* Mn3PdO8 (R-3m): r2SCAN+SOC orbital moment of Pd for c-axis magnetisation 0.008 Bohr magnetons, μ_orb of Pd (spins ∥ a) 0.002 Bohr magnetons
* As4Pt3RhSr2 (#115): DFT-r2SCAN energy width ΔE of the hyperbolic window 0.00 eV, mean ε2 over 800–2500 nm (interband only, no Drude term) 27
* orthorhombic O4Sr2V: r2SCAN+U electron mass parallel to the b-axis 4.7 m_e, effective mass of electrons along the crystallographic c axis 31 m_e
* ordered Cs1.5Rb0.5CuP (#6): MS-PBEl formation energy -0.24 eV/atom
* C5Ca4Ni3 (#12), free carriers (electrons): r2SCAN+SOC (remark: The undoped crystal's own electrons and holes change the coefficient by 10 μV/K or more up to 10²¹ per cm³ at 300 K, up to 10²¹ at 600 K and up to 10²¹ at 900 K, and the second set's often at heavier doping and lower temperature too. Those values hang on the overlap, and on giving electrons and holes the same relaxation time. r2SCAN can close a real gap. HSE06 gives these bands no gap) 900 K Seebeck coefficient when doped to 1e+18 carriers per cubic centimeter -22 uV/K, 900 K Seebeck coefficient when doped to 1e+19 carriers per cubic centimeter -22 uV/K, 900 K Seebeck coefficient when doped to 1e+20 carriers per cubic centimeter -22 uV/K, 900 K Seebeck coefficient when doped to 1e+21 carriers per cubic centimeter -26 uV/K
* CTeY2 (#166): DFT-r2SCAN wavelength of the reflectance dip 440 nm, reflectance at the dip 23 %
* Ba3Ir2MgO9 (#164), at 300 K: DFT-r2SCAN median mean free path of heat-carrying phonons 48 nm, median speed of heat-carrying phonons 2.9 km/s, median relaxation time of heat-carrying phonons 15 ps
* La5Mg2Y (#139): DFT-r2SCAN Vzz(Y) -4.69 ×10²¹ V/m², EFG asymmetry parameter η at the Y site 0.00, Vzz(Mg) 0.19 ×10²¹ V/m², EFG asymmetry parameter η at the Mg site 0.01, magnitude of CQ(Mg) 0.920 MHz, maximum magnesium nuclear quadrupole resonance (NQR) frequency 0.276 MHz
* O3ScY (#73), O-site N, site 16f at 0.12 0.11 0.16, in the growth that favours it most: r2SCAN with HSE06 band edges defect formation energy at the valence band maximum (q = +3) -2.30 eV, defect formation energy at the valence band maximum (q = +2) -1.17 eV, defect formation energy at the valence band maximum (q = 0) 2.15 eV, defect formation energy at the valence band maximum (q = -1) 4.57 eV
* CuPS (#62), P-site Se, 1 in 8: MS1 (remark: doubtful: it includes the strain energy of another functional's geometry) substitutional energy 1.35 eV
* InZn5 (#12): DFT-r2SCAN elastic constant C11 129 GPa, elastic constant C12 44.5 GPa, elastic constant C13 39.2 GPa, elastic constant C22 142 GPa, elastic constant C23 55.4 GPa, elastic constant C33 56.5 GPa
* C8H14O12Zn (P-1): r2SCAN+rVV10 shifted to the HSE06 gap real part of the refractive index at 589 nm with the electric field 37° off the b axis 1.48, principal refractive index at 589 nm (34° from a) 1.64, principal index of refraction at λ = 589 nm with vibration direction 35° from c 1.89
* Cl3CuRb (100) surface (#140), 14.1 Å film: DFT-r2SCAN calculated VBM–CBM gap 0.00 eV
* cinnabar (HgS) (P3221), at 1 GPa: HSE06+D3 a 4.182 angstrom, unit-cell edge length c 9.499 angstrom, mass density 8.057 g cm⁻³, avg. NN distance rNN 2.376 angstrom, min. S–1NN distance 2.376 angstrom, distance from S to its farthest first-shell neighbor 2.376 angstrom [experiment: HgS (cinnabar, P3121) at ambient pressure: a = 4.149, c = 9.495 Å (298 K, X-ray diffraction), density = 8.1 g/cm³]
* B4O12Sc3Tl (#155): DFT-r2SCAN (remark: without LO-TO splitting) maximum zone-center phonon frequency (no LO-TO splitting) 1312 cm-1
* antiperovskite CCo3Mg (#221): DFT-PBEsol density of electronic states g(E) within roughly 0.4 eV on either side of the Fermi level 0.921 states/eV per atom, spin polarization near the Fermi level -28.62 %, highest spin moment of any atom 0.378 Bohr magnetons